Calculated properties

r2SCAN+U+rVV10 run on RbCoFeCl6 (C2) finished: electron mass (along a) = 18 m_e, electron mass (along b) = 22 m_e
r2SCAN+U run on BaMnV2O8 (C2/m) finished: electron mass (along b) = 1.7 m_e, electron mass (at 17° from a) = 6.0 m_e, electron mass (at 17° from the normal to the ab plane) = 11 m_e
r2SCAN+rVV10 run on C13H13Br3O3 (P-1) finished: electron mass (at 3° from b) = 3.1 m_e, electron mass (at 17° from the normal to the ab plane) = 33 m_e
r2SCAN+rVV10 run on Rb3Ac2BiS6 (C2/m) finished: electron mass (normal to the ab plane) = 0.60 m_e, electron mass (along a) = 0.85 m_e, electron mass (along b) = 0.86 m_e
r2SCAN+rVV10 run on Hg3PaSe2F6 (C2/m) finished: electron mass (at 4° from the normal to the ab plane) = 3.1 m_e, electron mass (at 4° from a) = 23 m_e, electron mass (along b) = 27 m_e
r2SCAN run on TmPaGe2O8 (I-4m2) finished: electron mass (along c) = 16 m_e
r2SCAN+rVV10 run on Rb2MoS3 (P-1) finished: electron mass (at 17° from [1−11]) = 4.4 m_e, electron mass (at 22° from [10−1]) = 4.9 m_e, electron mass (at 14° from b) = 6.6 m_e
r2SCAN run on Nd2(CN2)S2 (C2/m) finished: electron mass (at 7° from a) = 0.85 m_e, electron mass (along b) = 1.2 m_e, electron mass (at 7° from the normal to the ab plane) = 1.5 m_e
r2SCAN run on Mg(BH4)2 (magnesium borohydride) (P4_2nm) finished: electron mass (in the ab plane) = 0.65 m_e, electron mass (along c) = 0.56 m_e
r2SCAN run on ErBiGeO5 (Pbca) finished: electron mass (along c) = 0.50 m_e, electron mass (along b) = 0.57 m_e, electron mass (along a) = 0.59 m_e
r2SCAN+rVV10 run on Hg3NpSe2Cl6 (C2/m) finished: electron mass (along b) = 4.4 m_e, electron mass (at 3° from [10−1]) = 4.6 m_e, electron mass (at 20° from the normal to the ab plane) = 19 m_e
r2SCAN+rVV10 run on Ba4Fe2S4I5 (I4/m) finished: electron mass (in the ab plane) = 2.9 m_e, electron mass (along c) = 3.2 m_e